DFT results

Task: estimate the r2SCAN, harmonic result for tetragonal magnesium rhodium hydride MgRhH (P4/mmm).
Answer: upper edge divided by lower edge of the lowest-frequency gap in the r2SCAN phonon spectrum (set to 1 without a gap) 1.32, zero-point vibrational energy (ZPVE) from the r2SCAN meta-GGA 84.0 meV atom⁻¹ and r2SCAN vibrational entropy at 298 K 65.1 J/(mol K)

Q: What does a learned potential, quasi-harmonic to first order, at constant pressure, on a structure that the potential relaxed and DFT didn't give for cubic Ni-Ga-Al compound Ni$_3$Ga$_4$Al$_3$ (Im-3m)?
A: The molar heat capacity C$_p$ at 300 K using a machine-learning force field is 235 J/(mol K).